DFT results

| compound | symmetry | system | functional | remark | result |
|---|---|---|---|---|---|
| α-dititanium trioxide | - | C substituting for O, 1 in 24 | DFT (r2SCAN) | - | cell parameter a 5.088 Å; lattice parameter c 13.86 Å; mean distance between the dopant and its 4 nearest neighbours 1.981 Å; volume change per atom 0.306 % |
| NaLi₃N₄H₈ | I4̄, #82 | - | DFT (r2SCAN) | - | static ε_r 5.4 |
| GaPtMnTi | F4̄3m, #216 | - | r2SCAN + SOC | - | anisotropy constant K -3.48 MJ/m³; magnetocrystalline anisotropy energy -1.3 meV per magnetic atom |
| CdBiSbO₆ | P312, #149 | - | r2SCAN+rVV10 | - | net spin moment 0.00 μB/atom |
| GaIn₅P₃As₃ | Cm, #8 | - | DFT (r2SCAN) | - | cell parameter a 18.31 Å; lattice parameter b 4.193 Å; lattice parameter c 8.375 Å; density 5.101 g/cm^3; average nearest-neighbor distance ⟨d_NN⟩ 2.520 Å; cell angle beta (conventional cell) 103.2 deg |
| Cd₂HgS₃ | Cmc2₁, #36 | S antisite on the Hg site | r2SCAN+rVV10 with HSE06 band edges | further charges may be stable | number of unpaired electrons in the +2 charge state 0.00; number of unpaired electrons in the +1 charge state 1; number of unpaired electrons in the 0 charge state 0.00; number of unpaired electrons in the -2 charge state 0.00 |
| Pb₃PtNi | Pmma, #51 | no spin | DFT (r2SCAN) | - | density 12.72 g/cm^3; crystal binding energy relative to isolated atoms 3.80 eV/atom; DOS at the Fermi level 0.424 per eV per atom |
| quartz (silicon(IV) oxide) | P3₂21, #154 | Ga–Na complex (Ga_Si–Naᵢ) | hybrid DFT (HSE06) | - | (+1/0) defect level above the top of the valence band 0.51 eV; (+1/0) defect level below the bottom of the conduction band 7.27 eV |
| AlBiSeCl₄ | I4̄, #82 | - | r2SCAN+rVV10 | - | energy separation between the two highest valence bands 0.00 eV |
| Rb3SmHo2Te6 | C2/m | - | r2SCAN+rVV10 | - | m*_h,a 0.37 m_0; m_h* along b 0.37 m_0; m_h* (⊥ ab plane) 2.5 m_0 |
| LiNbO3-type ZnTiO3 | R3c | - | MACE-MPA-0 (machine-learned potential) | - | volume per atom 10.7 Å^3/atom |
| (101̄0) ScFeO₃ surface | P6₃/mmc, #194 | - | r2SCAN+U | - | surface energy per unit area 1.28 J m⁻² |
| VAgF₇ | Imma, #74 | - | DFT (r2SCAN) | - | max. atomic moment 0.46 μ_B; magnetization 0.00 T; energy of the lowest non-ferromagnetic order relative to the ferromagnetic state -73 meV per magnetic atom |
| In4GeSb2Te | I-42m | - | r2SCAN+rVV10 | - | centre of gravity of the occupied Ge 4p states with respect to the top of the valence band -2.34 eV; antimony 5s occupation number per atom 1.5; centre of gravity of the occupied Sb 5s states with respect to the top of the valence band -9.28 eV; antimony 5p occupation number per atom 3.5; centre of gravity of the occupied Sb 5p states with respect to the top of the valence band -2.45 eV; tellurium 5s occupation number per atom 1.7 |
| TcTlHBr₆ | P1, #1 | - | r2SCAN+rVV10 | - | average on-site plus induced spin moment μ_s per Tc 3 μ_B |
| BaHf4N6 | Cmcm | element: N, site: N4 | BSE on r2SCAN | - | BSE depth of the lowest-energy N K-edge XAS peak below the CBM -1.2 eV; linear dichroism at the N 1s absorption edge 0.59 Mb |
| TlCu4F7 | Immm | - | r2SCAN+U | - | Drude plasma frequency 1.40 eV; v_F,rms 1.54 ×10⁵ m/s; ρ_0 × λ 43.9 ×10⁻¹⁶ Ω m²; smallest intraband plasma frequency 0.34 eV; ω_p,max 2.33 eV; ρλ along the most favorable axis 16.0 ×10⁻¹⁶ Ω m² |
| SrRhPb | C2/m | - | DFT (r2SCAN) | - | unscreened Drude plasma energy 3.34 eV; minimum principal-axis bare plasma energy ħω_p,min 1.86 eV; first (lowest) plasmon energy 10.98 eV; −ε_1/ε_2 at 633 nm 0.28; solar absorptivity of the opaque material 46 %; VLT (10 nm film) 35 % |
| PtLaSi | P6̄m2, #187 | - | DFT (r2SCAN) | - | intensity reflection coefficient at 450 nm 34 %; intensity reflection coefficient at 550 nm 49 %; intensity reflection coefficient at 633 nm 59 %; intensity reflection coefficient at 650 nm 58 % |
| antiperovskite SnCa₃O | Pm3̄m, #221 | +1.5% biaxial strain in the (110) plane | DFT (LDA) | - | calculated bandgap 0.00 eV |
| Sc4ON3 | Pm-3m | - | DFT (r2SCAN) | metallic, and in good metals electrons carry most of the heat | electronic heat conductivity λ_e at 300 K by the Wiedemann–Franz–Lorenz law 61 W/(m K); bulk/shear modulus ratio 1.29; longitudinal speed of sound 9.89 km/s; speed of sound (transverse waves) 6.11 km/s; average speed of sound 6.74 km/s; T_Debye 896 K; κ_L,min 2.5 W/(m K) |
| trimagnesium diarsenide (Mg₃As₂) | P4₂/nmc, #137 | - | r2SCAN+rVV10 | - | net spin moment 0.00 μB/atom |
| Na2Zn(SeO4)2·2H2O | P-1 | - | DFT (r2SCAN) | - | electric field gradient (EFG) V_zz at sodium nuclei -0.86 ×10²¹ V/m²; Na quadrupolar asymmetry parameter η_Q 0.57; modulus of the sodium nuclear quadrupole coupling e²Qq/h 2.16 MHz; highest NQR transition frequency for Na 1.14 MHz; electric field gradient (EFG) V_zz at zinc nuclei -4.86 ×10²¹ V/m²; Zn quadrupolar asymmetry parameter η_Q 0.47 |
| HgCu5 | P4/mmm | - | PET-MAD-S 1.6 (machine-learned potential) | - | ΔE_f 0.10 eV/atom |
| In₅P₂As₂Sb | R3m, #160 | - | hybrid DFT (HSE06) | - | ΔE_f -0.29 eV/atom |
| SnNb₄B₂As | P6̄m2, #187 | - | DFT (r2SCAN) | - | bulk modulus B_0 176 GPa |
| Mg2InGa | P4/mmm | - | DFT (r2SCAN) | - | imaginary part of the interband dielectric function at 3 eV 10; imaginary part of the interband dielectric function at 5 eV 1.6 |
| CrFeNi2B4 | Pmm2 | (001) surface | DFT (r2SCAN) | - | surface energy per unit area 2.25 J m⁻² |
| tritin octafluoride (Sn₃F₈) | P2₁/c, #14 | - | r2SCAN+rVV10 | - | vibrational free energy at 50 K 44 meV/atom; vibrational free energy at 100 K 41 meV/atom; vibrational free energy at 200 K 24 meV/atom; vibrational free energy at 298 K -1 meV/atom; vibrational free energy at 600 K -120 meV/atom; vibrational free energy at 1000 K -336 meV/atom |
| P₂Te₂O₉ | Cc, #9 | C substituting for O, site 4a at 0.07 0.09 0.17 | r2SCAN with HSE06 band edges | further charges may be stable | (0/-1) defect level above the top of the valence band 2.52 eV; (0/-1) defect level below the bottom of the conduction band 2.55 eV; (-1/-2) defect level above the top of the valence band 2.71 eV; (-1/-2) defect level below the bottom of the conduction band 2.36 eV |
| β-AlIn₀.₂₅Ga₀.₇₅O₃/β-(Al₀.₇₅Ga₀.₂₅)₂O₃ heterostructure, strained to β-AlIn₀.₂₅Ga₀.₇₅O₃ (010) | - | - | a dielectric-dependent hybrid + SOC | this method failed a lab check: barrier for holes | barrier height for holes going from β-AlIn0.25Ga0.75O3 to β-(Al0.75Ga0.25)2O3 0.065 eV |
| zinc telluride (ZnTe) | F4̄3m, #216 | N–vacancy complex (N_Te–V_Te) | hybrid DFT (HSE06) | the host may rearrange around N_Te–v_Te(-1); N_Te–v_Te can rearrange into a lower defect; v_Te can rearrange into a lower defect | binding energy E_b (energy released on pairing) for (N_Te–V_Te) (q = -1) formed from N_Te (q = -1) + V_Te (q = 0) 0.34 eV |